DFT results

TlNdS2 in R-3m by r2SCAN+rVV10 -> electron mass (in the ab plane) 0.60 m_e, electron mass (along c) 6.3 m_e